Computed values

| compound | space group | case | lab value | method | remark | result |
|---|---|---|---|---|---|---|
| Co2Nb4O13 | C2/m | - | - | r2SCAN+U | - | formation energy from the elements -2.48 eV atom⁻¹ |
| w-BN | - | biaxially strained by -2% in the (10-10) plane | unstrained BN (hexagonal, P63/mmc): band gap 6.4 eV (approximate) | non-SCC DFTB (tight binding) | - | computed E_g 8.63 eV |
| Gd3CuO6 | P-1 | - | - | DFT (r2SCAN) | the magnetic order is undecided | max. atomic moment 6.85 μ_B; net magnetization 0.00 T; energy by which FM order is favored over the best competing order -3 meV per magnetic atom |
| Li2LuYO4 | No. 11 | - | - | hybrid DFT (HSE06) | - | computed direct band gap 6.28 eV; theoretical density 5.90 g cm⁻³; energy above the convex hull of competing phases 1 meV atom⁻¹ |
| Cs3MgF5 | No. 193 | non-spin-polarized | - | DFT (r2SCAN) | - | formation energy from the elements -3.06 eV atom⁻¹ |
| UMnPN | No. 129 | - | - | r2SCAN+rVV10 | - | volume per atom 15.3 A^3/atom |
| CdAg2S2 | P-3m1 | - | - | DFT (r2SCAN) | doubtful: so small a gap may close between the k-points | computed E_g 0.04 eV |
| CsBe2GeAs3 | Ama2 | - | - | DFT (r2SCAN) | - | theoretical density 4.90 g cm⁻³; cohesive energy of the solid 3.29 eV atom⁻¹ |
| InAl | Fd-3m | - | - | DFT-PBE | doubtful | mean Fermi velocity ⟨v_F⟩ 12.36 10⁵ m/s |
| Li2LaCuAs2 | No. 156 | - | - | DFT (r2SCAN) | - | theoretical density 5.57 g cm⁻³; energy above the convex hull of competing phases -22 meV atom⁻¹; cohesive energy of the solid 3.82 eV atom⁻¹ |
| KNaTeO3 | No. 147 | - | - | DFT (r2SCAN) | - | net magnetic moment μ 0.00 μ_B/atom |
| ThCuPO | No. 129 | - | - | DFT (r2SCAN) | - | net magnetic moment μ 0.00 μ_B/atom |
| MnF3 | No. 15 | - | ordered moment 4 μB (monoclinic, for Mn, neutron diffraction) | hybrid DFT (HSE06) | - | max. atomic moment 3.27 μ_B; net magnetization 0.86 T; energy by which FM order is favored over the best competing order 248 meV per magnetic atom |
| Li8CeO6 | No. 148 | - | - | DFT (r2SCAN) | - | smallest energy separation to the next band among states near the valence band maximum 0.06 eV |
| NbBeSi | No. 194 | - | - | DFT (r2SCAN) | - | theoretical density 5.58 g cm⁻³; cohesive energy of the solid 5.41 eV atom⁻¹; density of states at the Fermi energy 0.32 per eV per atom |
| zinc-blende Sn0.5Ge0.5 | - | biaxially strained by +3% in the (001) plane | - | DFT-PBEsol | - | bulk modulus 45 GPa |
| MnFe2B4 | Immm | - | - | DFT (r2SCAN) | - | formation energy from the elements -0.27 eV atom⁻¹ |
| KYO2 | No. 166 | in the KLaO2 lattice | - | PET-OMAD-S (machine-learned potential) | - | isotropic shear modulus μ (Hill approximation) 35.34 GPa; Young's modulus E in the Hill approximation 84.17 GPa; stiffness matrix element C11 136.1 GPa; stiffness matrix element C12 25.74 GPa; stiffness matrix element C13 2.12 GPa; stiffness matrix element C33 90.73 GPa |
| Hg3Sb2F12 | No. 2 | - | - | hybrid DFT (HSE06) | - | computed direct band gap 2.76 eV |
| chalcopyrite CuGaTe2 | No. 122 | - | - | DFT-PBEsol | - | volume per atom 26.8 A^3/atom |
| ZrAu2Zn | P4/mmm | - | - | a learned potential, harmonic, on a structure that the potential relaxed and DFT didn't | - | wavenumber of the lowest-lying q = 0 optical phonon computed with an ML potential (negative for an unstable mode) 76 1/cm; highest Γ-point phonon frequency without LO-TO splitting (machine-learning potential) 177 1/cm; lowest vibrational wavenumber among modes that double the unit cell (machine-learned force field, negative when imaginary) 41 1/cm; largest imaginary phonon frequency from a machine-learning potential (given as negative, 0 if none) -8 1/cm; phonon ω_max (MLIP) 220 1/cm |
| Na4Mg3ZnAs4 | No. 121 | - | - | DFT (LDA) | - | electron band mass 0.10 m_e |
| SiOF2 | No. 62 | - | - | r2SCAN+rVV10 | - | theoretical density 2.68 g cm⁻³; energy above the convex hull of competing phases -17 meV atom⁻¹; cohesive energy of the solid 5.65 eV atom⁻¹ |
| Na2Sr3 | No. 194 | - | - | DFT (r2SCAN) | - | theoretical density 2.02 g cm⁻³; energy above the convex hull of competing phases 47 meV atom⁻¹; cohesive energy of the solid 1.46 eV atom⁻¹; density of states at the Fermi energy 0.80 per eV per atom |
| RbBiTi2O6 | No. 123 | - | - | DFT (r2SCAN) | - | ε_∞ 4.19 |
| Li2CaC6P | No. 160 | - | - | r2SCAN+rVV10 | - | minimum plasma frequency over polarization directions 0.27 eV; α_sol (flat surface) 59 %; plasmonic quality factor −ε_1/ε_2 at 633 nm 0.00; reflectance at 633 nm 14 % |
| TaNbRu2 | P4mm | - | - | DFT (r2SCAN) | - | volume per atom 15.9 A^3/atom |
| KSe3Br | No. 160 | - | - | PBEsol+D3(BJ) | - | formation energy from the elements -0.39 eV atom⁻¹ |
| MoAg | No. 51 | - | - | DFT-PBE | - | lowest zone-center optical phonon frequency (negative if imaginary) -114.7 1/cm |
| HfV2N | P4/nmm | (001) surface | - | r2SCAN+rVV10 | - | surface energy γ 1.88 J m-2 |
| Pb2ZrO4 | I4/mmm | - | - | r2SCAN+rVV10 | - | theoretical density 8.52 g cm⁻³; cohesive energy of the solid 5.63 eV atom⁻¹ |
| Si: silicon with 1 As and 2 Ga added, and 1 Si removed, structure e46c00 | - | - | - | DFT (r2SCAN) | - | relative energy (starting structure = 0) -0.57 eV |